Simulation summary

Task: estimate the r2SCAN result for CrPd5Ag2 (I4/mmm).
Answer: largest spin moment within a sphere 3.34 μB

Task: estimate the r2SCAN+rVV10 with HSE06 band edges result for I4/mmm Pt2Si(112) on P-4m2 Si3Ge(112) [diamond structure (110)] (remark: this method failed a lab check: a barrier's change between two metals on one substrate).
Answer: electron barrier 0.33 eV and hole barrier 0.49 eV

Q: What does r2SCAN give for Bi2GeO5 (Cmc2_1)?
A: The strain at the best simple match to Ge(001) is 5.0 %.

Task: estimate the r2SCAN and r2SCAN+rVV10 result for Mg2Cd3TeS4 (I-4m2) (remark: signs depend on the cell's orientation).
Answer: ions' part of the Pockels coefficient (r13) 0.51 pm/V and ions' part of the Pockels coefficient (r51) 0.23 pm/V